Within PBE0, Heusler Pd2HfGa is found to have an enthalpy of formation of -0.87 eV atom⁻¹. α-ZrSi (space group Pnma) was studied in r2SCANh, where its enthalpy of formation equals -1.01 eV atom⁻¹. As measured, it has a formation enthalpy of -37 kcal/mol (FeB type, 298 K). Within r2SCAN, tetragonal YNiRh4Ga2 (space group P4/mmm) is found to have an enthalpy of formation of -0.62 eV atom⁻¹. Within AM05, monoclinic ordered In0.5Ga0.5Al2NAs2 (space group Cm) (remark: doubtful: it includes the strain energy of another functional's geometry) is found to have an enthalpy of formation of -0.29 eV atom⁻¹. rhombohedral Tl2Se3 (space group R-3m) was studied in r2SCAN+rVV10, where its enthalpy of formation equals -0.18 eV atom⁻¹. Within r2SCAN+rVV10, PuBr2Cl4 (space group C2/m) is found to have an enthalpy of formation of -1.46 eV atom⁻¹. Within r2SCAN, Sc4Ni2Sn5 (space group P2/m) is found to have an enthalpy of formation of -0.54 eV atom⁻¹. rhombohedral TmHI2 (space group R3m) was studied in r2SCAN+rVV10, where its enthalpy of formation equals -1.36 eV atom⁻¹. Within PET-OMAD-S (machine-learned potential), cubic KLuRuH6 (space group F-43m) is found to have an enthalpy of formation of -0.30 eV atom⁻¹. Within r2SCAN+rVV10, TlAm2Cl6 (space group P-31m) is found to have an enthalpy of formation of -2.19 eV atom⁻¹. monoclinic KTa(AsO4)2 (space group C2/m) was studied in r2SCAN, where its enthalpy of formation equals -1.99 eV atom⁻¹. monoclinic La4RhSi (space group C2/c) was studied in r2SCAN, where its enthalpy of formation equals -0.56 eV atom⁻¹. Within r2SCAN, monoclinic SrPd2Al8 (space group C2/m) is found to have an enthalpy of formation of -0.49 eV atom⁻¹. rhombohedral NaScIn2F6 (space group R3m) was studied in r2SCAN, where its enthalpy of formation equals -3.01 eV atom⁻¹. Within HSE06, LiCaAs (space group P4/nmm) is found to have an enthalpy of formation of -1.16 eV atom⁻¹. trigonal Mo2Si2O7 (space group P-31m) was studied in r2SCAN+U, where its enthalpy of formation equals -2.56 eV atom⁻¹.